Calculated properties

AlY2CaO (P4/mmm, #123) by SCAN+rVV10 => unit cell volume 105.6 Å³, number of formula units Z 1
cubic antiperovskite Ca3GeO (Pm-3m, #221) by WC => unit cell volume 102.1 Å³, number of atoms in the cell 5
GaAl2P2Sb (Imm2) by PET-OMat-S (machine-learned potential) => unit cell volume (Z = 2) 283.8 Å³
Cd2SSe (P3m1) by DFT-r2SCAN => unit cell volume 108.6 Å³, number of atoms in the cell 4, volume per atom 27.16 Å³
Li2AgAsO4 (I-42m) by DFT-r2SCAN => unit cell volume (Z = 2) 186.1 Å³, volume per atom 11.63 Å³
In2PdLa2 (C2/m, #12) by PET-OMat-S (machine-learned potential) => unit cell volume (20 atoms) 586.3 Å³
Ir5Ta3Sc2 (Cmcm, #63) by DFT-r2SCAN => unit cell volume 673.2 Å³, number of atoms in the cell 40
VZrHfS6 (P312, #149) by r²SCAN+D3(BJ) => unit cell volume 186.4 Å³, number of formula units Z 1
Al5Fe2V (I4/mmm, #139) by DFT-r2SCAN => unit cell volume (Z = 2) 217.6 Å³, volume per atom 13.60 Å³
Pt (Fm-3m) by SevenNet-0 (machine-learned potential) => unit cell volume (4 atoms) 63.00 Å³, volume per atom 15.75 Å³
RuBC (Amm2) by DFT (LDA) => unit cell volume 52.58 Å³, number of atoms in the cell 6, volume per atom 8.763 Å³
Cs2TiGa2As4 (P42/mcm) by r²SCAN+rVV10 => unit cell volume 509.4 Å³, number of formula units Z 2
Al4NbTaHf6 (C2/m, #12) by DFT-r2SCAN => unit cell volume 456.2 Å³, number of atoms in the cell 24
HfZrGe2S8 (P2) by DFT-PBE => unit cell volume 314.5 Å³, number of formula units Z 1
SnBi2FeO6 (Cm, #8) by SevenNet-0 (machine-learned potential) (remark: not the ground state) => unit cell volume 295.4 Å³, number of formula units Z 2
Ni13Pr2Ho2B4 (Cmmm, #65) by DFT-PBE => unit cell volume 576.2 Å³, number of atoms in the cell 42, volume per atom 13.72 Å³
AlGa3O6 (R3, #146) by DFT-PBE => unit cell volume (hexagonal axes) 292.4 Å³, number of formula units Z 3
BaAu2BAs (I4mm) by optB86b-vdW => unit cell volume (Z = 2) 233.1 Å³
Al4BaSi3 (P4/mmm, #123) by PET-MAD-S 1.6 (machine-learned potential) => unit cell volume (Z = 1) 171.2 Å³
arsenic(III) telluride (C2/m, #12) by HSE06+D3 => unit cell volume (20 atoms) 531.6 Å³
Mg4SSeTe2 (Amm2) by PET-MAD-S 1.6+D3(BJ) (machine-learned potential) => unit cell volume 904.3 Å³, number of atoms in the cell 32
Mo2Th7O16 (I4/mmm, #139) by DFT-r2SCAN => unit cell volume 724.5 Å³, number of atoms in the cell 50
InLiSe (R-3m, #166) by r²SCAN+rVV10 => unit cell volume (hexagonal axes) 415.8 Å³, number of formula units Z 6, volume per atom 23.10 Å³
NiPdCo (P3m1, #156) by DFT-PBEsol => unit cell volume (3 atoms) 35.99 Å³, volume per atom 12.00 Å³